DFT results

NbSeO4 (P1) | r2SCAN+rVV10 | energy of formation: -2.0 eV per atom
intermetallic Ta2Cu3 (No. 129) | PET-OMat-S (machine-learned potential) | energy of formation: 0.1 eV per atom
AlLuO3 (R-3c) | SCAN | energy of formation: -3.4 eV per atom
intermetallic Ta6Mo5Co (No. 71) | r2SCAN meta-GGA | energy of formation: -0.2 eV per atom
TiTaRh (Cmcm) | r2SCAN meta-GGA | energy of formation: -0.5 eV per atom
SiGeO4 (No. 4) | DFT (PBEsol) | energy of formation: -2.3 eV per atom
α-manganese(II) molybdate | r2SCAN+U | energy of formation: -2.0 eV per atom [experiment: formation enthalpy = -290.7 kcal/mol (298 K)]
C13H8Cu2N3O4 (No. 9) | r2SCAN+rVV10 | energy of formation: -0.2 eV per atom
Ca4GeN4 (No. 2) | r2SCAN meta-GGA | energy of formation: -1.0 eV per atom
lanthanum scandium selenide (LaScSe2) (No. 166) | DFT (PBEsol) | energy of formation: -1.8 eV per atom
ThWSi2 (Pnma) | r2SCAN meta-GGA | energy of formation: -0.5 eV per atom
Ba6SrMg (I4/mmm) | r2SCAN meta-GGA | energy of formation: 0.0 eV per atom